DFT results

CHGNet 0.3.0 (machine-learned potential) gives CsK2ScV2O8 in P-3m1 a unit-cell volume (Z = 1) of 237.5 Å³.
PBEsol gives orthorhombic perovskite HoGaO3 a unit-cell volume (Z = 4) of 216.2 Å³.
r2SCAN gives Ca2Nb2O7 in C2/m a unit-cell volume of 353.4 Å³ and a number of formula units Z of 2.
SevenNet-l3i5 (machine-learned potential) predicts that L12 Pd3Fe in Pm-3m has a unit-cell volume (Z = 1) of 59.22 Å³ and a volume per atom of 14.81 Å³.
LDA gives Cd3Zn4Te7 in R3m a unit-cell volume (hexagonal axes, 42 atoms) of 1257 Å³ and a volume per atom of 29.93 Å³.
LDA predicts that ordered Ge0.25Si0.75O2 in R3m has a unit-cell volume (hexagonal axes) of 638.3 Å³, a number of atoms in the cell of 36 and a volume per atom of 17.73 Å³.
r2SCAN+rVV10 predicts that C12H8F12I2N2 in P-1 has a unit-cell volume of 439.9 Å³ and a number of atoms in the cell of 36.
r2SCAN+rVV10 predicts that Tl2AsF5 in Cmcm has a unit-cell volume of 544.0 Å³ and a number of atoms in the cell of 32.
HSE06 gives Ti2Sn in P63/mmc a unit-cell volume of 107.5 Å³ and a number of atoms in the cell of 6.
PBEsol gives B2 IrGa a unit-cell volume (Z = 1) of 27.72 Å³.
MEAM (force field) gives hcp Co in P6_3/mmc a unit-cell volume of 22.10 Å³ and a number of atoms in the cell of 2.
TM predicts that Ba3AlO in Pm-3m has a unit-cell volume (Z = 1) of 159.2 Å³.